First-principles data

- MnCrO<sub>3</sub> (P-1, #2): HSE06 computed band gap 2.72 eV
- MgTl<sub>2</sub>SnS<sub>4</sub> (I-42m, #121): HSE06 computed band gap 1.49 eV
- Pb2CdSnS4 (R3m), on the lattice of Pb2CdSnSe4: r2SCANh computed band gap 1.66 eV
- C<sub>11</sub>H<sub>12</sub>N<sub>2</sub>O<sub>3</sub>S (P-1, #2): r2SCAN+rVV10 computed band gap 3.08 eV
- C<sub>12</sub>H<sub>8</sub>N<sub>2</sub>Te<sub>4</sub> (P-1, #2), biaxially strained by +2% in the (001) plane: HSE06+D3(BJ) computed band gap 0.00 eV
- VSiGe (P3<sub>2</sub>12, #153): LDA computed band gap 0.00 eV
- C<sub>2</sub>HgN<sub>2</sub>Se<sub>2</sub> (P2<sub>1</sub>/c, #14): GW (G0W0 from HSE06) computed band gap 4.60 eV
- Ba<sub>5</sub>Cd<sub>6</sub> (P-6m2, #187): HSEsol+SOC computed band gap 0.00 eV
- RhGa (P2<sub>1</sub>3, #198): r2SCAN computed band gap 0.00 eV
- PdPu<sub>2</sub>N<sub>2</sub> (I4/mmm, #139): HSE06 computed band gap 0.00 eV
- YHf<sub>3</sub>N<sub>5</sub> (Cmcm, #63): HSE06 computed band gap 1.12 eV
- Rb2(AsF6)F2 (C2/m): HSE06 computed band gap 4.39 eV
- InS (Pnnm, #58): HSE06 computed band gap 2.20 eV [measured: band gap 1.9 eV (orthorhombic)]
- Zr3S2Se4 (P-3m1), -1% biaxial strain in the (0001) plane: HISS computed band gap 1.09 eV
- Ba<sub>4</sub>SrAu(010) surface (P2<sub>1</sub>/m, #11), 12.5 Å thick: PBEsol computed band gap 0.00 eV
- Ag<sub>3</sub>F<sub>4</sub> (I-42d, #122): HSE06 computed band gap 1.49 eV
- Cd<sub>5</sub>Hg<sub>2</sub>STe<sub>6</sub> (Cm, #8): PBEsol (remark: doubtful: the gap is so narrow that the bands may be crossed or inverted) computed band gap 0.11 eV
- Sr<sub>2</sub>VO<sub>4</sub>Cl (Pbcm, #57): HSE06 computed band gap 5.30 eV
- TiNbCuAl<sub>3</sub> (R3m, #160): HISS computed band gap 0.00 eV
- In<sub>3</sub>WN<sub>5</sub> (I-42d, #122): r2SCAN computed band gap 1.19 eV
- SrNiAuCd (R3m, #160): HSE12 computed band gap 0.00 eV
- Au<sub>2</sub>CdZn (P4/mmm, #123): LDA computed band gap 0.00 eV
- YbCl<sub>2</sub> (P4<sub>2</sub>/mnm, #136): HSE06 computed band gap 3.20 eV
- Y<sub>2</sub>AuZn<sub>4</sub>Al<sub>3</sub> (P-4m2, #115): r2SCAN computed band gap 0.00 eV